DFT results

## NbZnGa (space group P4/nmm), (001) surface, 13.6 Å film
PBEsol+DMFT results
electronic heat capacity coefficient γ: 3.297 mJ/(mol K²)

## Ta2V4W5 (space group P-1, No. 2)
DFT (r2SCAN) results
energy above hull: 93 meV/atom
cohesive energy: 6.81 eV/atom
states at Fermi level: 0.89 per eV per atom
unenhanced Sommerfeld coefficient: 23.2 mJ/(mol K²)
density: 14.62 g/cm³
formation energy with spin-orbit coupling: -0.031 eV/atom

## TiCo5 (space group P-62m, No. 189)
PBEsol+DMFT results
electronic heat capacity coefficient γ: 54.264 mJ/(mol K²)

## PtNi2(001) (space group I41/amd, No. 141), 11.0 Å thick film
PBEsol+DMFT results
remark: doubtful: the k-mesh, or the interpolation on it, may be too coarse
electronic heat capacity coefficient γ: 34.62 mJ/(mol K²)

## HfNbC2 (space group R-3m), +2% biaxial strain in the (11-20) plane
PBEsol+DMFT results
electronic heat capacity coefficient γ: 3.424 mJ/(mol K²)

## ErCoZn (space group Imma, No. 74)
PBEsol+DMFT results
electronic heat capacity coefficient γ: 6.126 mJ/(mol K²)

## Rb3K2TeO6 (space group C2/m, No. 12)
DFT (r2SCAN) results
energy above hull: 69 meV/atom
cohesive energy: 3.39 eV/atom
states at Fermi level: 0.81 per eV per atom
unenhanced Sommerfeld coefficient: 22.8 mJ/(mol K²)
density: 4.14 g/cm³
formation energy with spin-orbit coupling: -1.445 eV/atom

## LaMg2Ag2Sn2 (space group R-3m, No. 166)
DFT (r2SCAN) results
energy above hull: 14 meV/atom
cohesive energy: 3.24 eV/atom
states at Fermi level: 0.29 per eV per atom
unenhanced Sommerfeld coefficient: 4.76 mJ/(mol K²)
density: 6.54 g/cm³
formation energy with spin-orbit coupling: -0.441 eV/atom